{"formula": "Ag₃Pd₃Te₈", "sg": "R-3m", "xc": "r2SCAN+rVV10", "field gradient Vzz (Pd) [×10²¹ V/m²]": -2.30, "field gradient's asymmetry (Pd)": 0.46, "quadrupole coupling size (Pd) [MHz]": 36.6, "highest NQR line (Pd) [MHz]": 10.6}
{"formula": "GdCu2O4", "sg": "C2/c", "xc": "r2SCAN meta-GGA", "field gradient Vzz (Gd) [×10²¹ V/m²]": 3.13, "field gradient's asymmetry (Gd)": 0.51, "quadrupole coupling size (Gd) [MHz]": 96.2, "highest NQR line (Gd) [MHz]": 50.2}
{"formula": "Pd₅CuAu₆", "sg": "Cmmm", "xc": "r2SCAN meta-GGA", "field gradient Vzz (Cu) [×10²¹ V/m²]": -0.05, "quadrupole coupling size (Cu) [MHz]": 0.270, "highest NQR line (Cu) [MHz]": 0.135}
{"formula": "Pu₂Rh₃Ga", "sg": "R-3m", "xc": "r2SCAN meta-GGA", "field gradient Vzz (Rh) [×10²¹ V/m²]": -10.3, "field gradient's asymmetry (Rh)": 0.98, "field gradient Vzz (Ga) [×10²¹ V/m²]": -7.63, "field gradient's asymmetry (Ga)": 0.06, "quadrupole coupling size (Ga) [MHz]": 31.6, "highest NQR line (Ga) [MHz]": 15.8}
{"formula": "TlCuSbTe₃", "sg": "P2₁/m", "xc": "r2SCAN+rVV10", "field gradient Vzz (Tl) [×10²¹ V/m²]": -2.73, "field gradient's asymmetry (Tl)": 0.49, "field gradient Vzz (Cu) [×10²¹ V/m²]": 2.55, "field gradient's asymmetry (Cu)": 0.54, "quadrupole coupling size (Cu) [MHz]": 13.6, "highest NQR line (Cu) [MHz]": 7.10}
{"formula": "Ni₅Pt₆Sb", "sg": "Immm", "xc": "r2SCAN meta-GGA", "field gradient Vzz (Sb) [×10²¹ V/m²]": 4.33, "quadrupole coupling size (Sb) [MHz]": 56.9, "highest NQR line (Sb) [MHz]": 17.0}
{"formula": "Ag₂AuF", "sg": "P4/mmm", "xc": "r2SCAN meta-GGA", "field gradient Vzz (Ag) [×10²¹ V/m²]": -2.66, "field gradient's asymmetry (Ag)": 0.00, "field gradient Vzz (F) [×10²¹ V/m²]": 1.09, "field gradient's asymmetry (F)": 0.00}
{"formula": "Ta3CoAl2C", "sg": "Fd-3m", "xc": "r2SCAN meta-GGA", "field gradient Vzz (Ta) [×10²¹ V/m²]": -26.6, "field gradient's asymmetry (Ta)": 0.20, "quadrupole coupling size (Ta) [MHz]": 2038, "highest NQR line (Ta) [MHz]": 435, "field gradient Vzz (Co) [×10²¹ V/m²]": -5.50, "field gradient's asymmetry (Co)": 0.00}
{"formula": "KCeCdCl₆", "sg": "P-31c", "xc": "r2SCAN+U", "field gradient Vzz (K) [×10²¹ V/m²]": -0.177, "field gradient's asymmetry (K)": 0.00, "quadrupole coupling size (K) [MHz]": 0.258, "highest NQR line (K) [MHz]": 0.129, "field gradient Vzz (Cd) [×10²¹ V/m²]": -0.088, "field gradient's asymmetry (Cd)": 0.00}
{"formula": "CsSn₂(AsO₄)₃", "sg": "R-3c", "xc": "r2SCAN meta-GGA", "field gradient Vzz (As) [×10²¹ V/m²]": -1.94, "field gradient's asymmetry (As)": 0.28, "quadrupole coupling size (As) [MHz]": 14.6, "highest NQR line (As) [MHz]": 7.38}
{"formula": "Cs₂KMg₂F₇", "sg": "I4/mmm", "xc": "r2SCAN meta-GGA", "field gradient Vzz (Cs) [×10²¹ V/m²]": 5.36, "field gradient's asymmetry (Cs)": 0.00, "quadrupole coupling size (Cs) [MHz]": 0.444, "highest NQR line (Cs) [MHz]": 0.095, "field gradient Vzz (K) [×10²¹ V/m²]": -0.12, "field gradient's asymmetry (K)": 0.00}
{"formula": "Ag₂MnV₂Te₆", "sg": "C2/m", "xc": "r2SCAN+rVV10", "field gradient Vzz (V) [×10²¹ V/m²]": -0.83, "field gradient's asymmetry (V)": 0.31, "quadrupole coupling size (V) [MHz]": 1.04, "highest NQR line (V) [MHz]": 0.221}
{"formula": "CoTa₂F₁₂", "sg": "P-1", "xc": "r2SCAN+U+rVV10", "field gradient Vzz (Co) [×10²¹ V/m²]": 9.26, "field gradient's asymmetry (Co)": 0.09, "quadrupole coupling size (Co) [MHz]": 94.1, "highest NQR line (Co) [MHz]": 20.1, "field gradient Vzz (Ta) [×10²¹ V/m²]": 5.24, "field gradient's asymmetry (Ta)": 0.37}
{"formula": "CaPd₂SnSb", "sg": "P4/nmm", "xc": "r2SCAN meta-GGA", "field gradient Vzz (Sb) [×10²¹ V/m²]": 1.45, "field gradient's asymmetry (Sb)": 0.00, "quadrupole coupling size (Sb) [MHz]": 19.1, "highest NQR line (Sb) [MHz]": 5.72}
{"formula": "Sr3Zn2Ga4", "sg": "C2/m", "xc": "r2SCAN meta-GGA", "field gradient Vzz (Zn) [×10²¹ V/m²]": 7.26, "field gradient's asymmetry (Zn)": 0.03, "quadrupole coupling size (Zn) [MHz]": 21.4, "highest NQR line (Zn) [MHz]": 6.43}
{"formula": "LaPtAl", "sg": "Pnma", "xc": "r2SCAN meta-GGA", "field gradient Vzz (La) [×10²¹ V/m²]": 10.9, "field gradient's asymmetry (La)": 0.11, "quadrupole coupling size (La) [MHz]": 54.4, "highest NQR line (La) [MHz]": 11.6, "field gradient Vzz (Al) [×10²¹ V/m²]": -1.16, "field gradient's asymmetry (Al)": 0.61}